Zn₂ThSe₄ (Cccm) by r2SCAN+rVV10 => Debye sound velocity 2.53 km/s, longitudinal sound velocity along the fastest direction 4.30 km/s, speed of the slowest acoustic mode in its slowest direction 1.88 km/s, polycrystalline acoustic impedance 27.8 MRayl, Cahill's glass limit of the phonon thermal conductivity at 300 K 0.55 W m⁻¹ K⁻¹
K₄BeBi₂ (R3̄m) by r2SCAN+rVV10 => Debye sound velocity 1.33 km/s, longitudinal sound velocity along the fastest direction 3.33 km/s, speed of the slowest acoustic mode in its slowest direction 0.74 km/s, polycrystalline acoustic impedance 8.3 MRayl, Cahill's glass limit of the phonon thermal conductivity at 300 K 0.23 W m⁻¹ K⁻¹